DFT results

Compound  Space group  Functional  Remark  Result
FeCo$_{2}$Ni$_{2}$Pt  Cm  PBEsol+DMFT  -  max. long-lived d moment (PM state) 2.515 μ_B; maximum instantaneous local moment of a d shell 2.755 μ_B
TlBS$_{3}$  Cc  r²SCAN  -  computed minimum direct band gap with spin-orbit coupling 2.24 eV
Ag2MgSiTe4  I-4  r²SCAN+rVV10  -  density 5.25 g/cm³; decomposition energy (negative if stable) 17 meV per atom; E$_{coh}$ 3.16 eV/atom
Sc$_{3}$TiC$_{2}$Se$_{2}$  P3m1  r²SCAN  -  mean Sc Bader volume 10.0 Å³; mean Ti Bader volume 9.5 Å³; mean C Bader volume 17.5 Å³; mean Se Bader volume 25.0 Å³
β-ZrSi  Cmcm  r²SCAN + spin-orbit coupling  The undoped crystal's own electrons and holes change the coefficient by 10 μV/K or more up to 10²¹ per cm³ at 300 K, up to 10²¹ at 600 K and up to 10²¹ at 900 K, and the second set's often at heavier doping and lower temperature too. Those values, of which some even have their sign reversed, hang on the overlap, and on giving electrons and holes the same relaxation time. HSE06 gives these bands no gap  thermopower S (undoped, a direction, 300 K) -7 μV K⁻¹; thermopower S (undoped, a direction, 600 K) -15 μV K⁻¹; thermopower S (undoped, a direction, 900 K) -23 μV K⁻¹; S$_{b}$ (undoped, 300 K) -19 μV K⁻¹; S$_{b}$ (undoped, 600 K) -36 μV K⁻¹; S$_{b}$ (undoped, 900 K) -48 μV K⁻¹
CdY2O4  Cmcm  vdW-DF-cx  -  computed lowest direct bandgap 2.803 eV
Y$_{6}$CoCu$_{5}$  Immm  r²SCAN  -  partial DOS of Y 4d states at E$_{F}$ per eV and Y atom 0.71; partial DOS of Co 3d states at E$_{F}$ per eV and Co atom 0.40; partial DOS of Cu 3d states at E$_{F}$ per eV and Cu atom 0.11
NiPd$_{4}$CuGa$_{2}$  P4/mmm  r²SCAN  -  minimum nickel–palladium bond distance d$_{min}$ 2.60 angstrom; minimum palladium–gallium bond distance d$_{min}$ 2.60 angstrom; minimum palladium–copper bond distance d$_{min}$ 2.61 angstrom
Ca4FeGa3O10  P21/c  r²SCAN+U  -  total magnetic moment per atom 0.00 Bohr magnetons per atom
Mg$_{3}$Pt$_{3}$In  R$\bar{3}$m  r²SCAN  -  ⟨q$_{Bader}$⟩(Mg) 1.60 e; ⟨q$_{Bader}$⟩(Pt) -1.79 e; ⟨q$_{Bader}$⟩(In) 0.58 e
La$_{5}$CoAu$_{2}$  Pbam  r²SCAN  -  imaginary part of the interband dielectric function at 3 eV 9.7; imaginary part of the interband dielectric function at 5 eV 6.5
Ti$_{2}$Ir$_{3}$Zn$_{2}$  C2/m  r²SCAN  -  optical reflectivity R at 450 nm 52 %; optical reflectivity R at 550 nm 51 %; optical reflectivity R at 633 nm 52 %; optical reflectivity R at 650 nm 52 %